At the r2SCAN level, YSc2AlO (P4/mmm) shows a ρ × λ (worst axis) of 12.9 ×10⁻¹⁶ Ω m². According to r2SCAN, Sc2Fe2Co15 (R-3m) has a ρ × λ (worst axis) of 14.7 ×10⁻¹⁶ Ω m² and a current spin polarization of 80 %. At the r²SCAN+rVV10 level, CuMo6Te6 (C2) shows a ρ × λ (worst axis) of 99.3 ×10⁻¹⁶ Ω m². At the r2SCAN level, tetragonal Al3Zn4CuY2 (No. 115) shows a ρ × λ (worst axis) of 16.6 ×10⁻¹⁶ Ω m². At the r2SCAN level, La2Pd6GaB (Pmmn) shows a ρ × λ (worst axis) of 27.7 ×10⁻¹⁶ Ω m². According to r2SCAN, tetragonal SnPt6Te2 (No. 107) has a ρ × λ (worst axis) of 132 ×10⁻¹⁶ Ω m². According to r2SCAN, orthorhombic In2Au8Mg (No. 71) has a ρ × λ (worst axis) of 13.3 ×10⁻¹⁶ Ω m². According to r2SCAN, tetragonal PtMgSc2 (No. 123) has a ρ × λ (worst axis) of 22.1 ×10⁻¹⁶ Ω m².